First-principles data

compound & symmetry & system & functional & remark & result \\
\hline
GaSiSe & R-3m & at 300 K & r2SCAN+rVV10 & - & phonon thermal conductivity in the a direction inside one 100 nm grain 16 W m-1 K-1; κ$_{L}$ ∥ b (within one 100 nm grain) 16 W m-1 K-1; single-grain lattice thermal conductivity κ$_{l}$ (c axis, 100 nm grain) 0.82 W m-1 K-1 \\
Sn$_{3}$PO$_{4}$F$_{3}$ & P1 & on the lattice of Ge3PO4F3 & PBEsol & - & wavenumber of the lowest-lying optical phonon at the Brillouin zone centre (negative if imaginary) 63.83 1/cm; average high-frequency dielectric constant 3.792; directionally averaged long-wavelength refractive index 1.947 \\
KAgNpS$_{3}$ & Cmcm & - & r2SCAN shifted to the HSE06 gap & - & n$_{∞}$ 2.40; electronic part of the relative permittivity (ε$_{el}$) 5.74; index of refraction at 589 nm 2.82; birefringence Δn at long wavelengths 0.322; birefringence at 589 nm 0.742; energy at which direct absorption first reaches 1 per micrometre 2.06 eV \\
MgSeS (62.2% S) & F$\bar{4}$3m & random solid solution & HSE06 & - & calculated band gap E$_{g}$ 4.0 eV \\
NiNF & P$\bar{3}$m1 & - & r2SCAN+rVV10 and HSE06 & - & band center of the strongest IR absorption 284 1/cm; intensity of the strongest infrared line 216 km/mol; total integrated IR intensity 445 km/mol; maximum polar LO phonon wavenumber 511 1/cm \\
FrHg$_{3}$F$_{7}$ & C2/m & - & HSE06 & - & calculated band gap E$_{g}$ 2.9 eV \\
W2N & R-3m & at 8 GPa & r2SCAN+SOC & - & volume per atom 12 Å³/atom \\
Hf$_{2}$Hg & I4/mmm & - & r2SCAN & - & C$_{11}$ 193 GPa; C$_{12}$ 70.8 GPa; C$_{13}$ 108 GPa; C$_{33}$ 145 GPa; C$_{44}$ 103 GPa; C$_{66}$ 41.6 GPa \\
CaLa$_{2}$Si$_{2}$S$_{2}$ & R$\bar{3}$m & - & PBEsol & - & minimum eigenvalue of the electron-phonon resistivity tensor ρ$_{e}$-ph at 300 K 20.97 μΩ cm; resistivity anisotropy ρ$_{max}$/ρ$_{min}$ 232.53; phonon-limited electrical resistivity at 77 K from the Ziman formula 3.70 μΩ cm; relative temperature coefficient of the electron-phonon resistivity, d(ln ρ)/dT, at 300 K 0.400 % per K; electron momentum relaxation time at 300 K (Drude model) 13.2 fs; unscreened plasma energy ħω_p calculated with the PBEsol functional 3.43 eV \\
D019 TiAl$_{3}$ & - & - & r2SCAN & - & C$_{11}$ 228 GPa; C$_{12}$ 69.7 GPa; C$_{13}$ 60.3 GPa; C$_{33}$ 192 GPa; C$_{44}$ 75.1 GPa \\
C$_{8}$H$_{8}$DyNO$_{9}$ & P$\bar{1}$ & (101) facet, O-terminated, with O and H beneath & r2SCAN+rVV10 & 4f levels left out & direction-averaged surface stress (tensile positive) 0.2 N/m \\
HfTeSe & C2/m & - & r2SCAN+rVV10 & may be too low, without LO-TO splitting & phonon cutoff frequency 213 1/cm \\
In$_{2}$Al$_{3}$AsBi$_{4}$ & R3m & on the lattice of In2Al3AsSb4 & r2SCAN-L & - & calculated band gap E$_{g}$ 0.0 eV \\
Y2Ag3Zn & Pmm2 & - & r2SCAN & - & imaginary dielectric function ε$_{2}$ (interband only) at 3 eV 5.9; imaginary dielectric function ε$_{2}$ (interband only) at 5 eV 5.4 \\
CuHg$_{2}$AlTe$_{4}$ & I$\bar{4}$ & temperature: 300, grain: 20 & r2SCAN & - & r2SCAN-BTE phonon thermal conductivity at 300 K, maximised over all directions 1.24 W m-1 K-1; isotropic average of the lattice thermal conductivity tensor at 300 K without isotopic disorder (phonon Boltzmann equation, r2SCAN meta-GGA) 1.19 W m-1 K-1; four-phonon contribution to the total scattering rate of heat-carrying phonons at 300 K (BTE, r2SCAN) 29.2 %; κ-weighted median phonon MFP (r2SCAN, BTE, 300 K) 102.3 nm; r2SCAN-BTE κ$_{l}$ ∥ a at 300 K 1.15 W m-1 K-1; BTE-calculated b-direction phonon thermal conductivity κ$_{ph}$ at 300 K in r2SCAN 1.15 W m-1 K-1 \\
Fm-3m CoSi2(110) on Fm-3m K2Se(111) & - & - & r2SCAN+rVV10 & - & d$_{min}$ (film–substrate) 3.16 Å; interface dipole 1.90 eV \\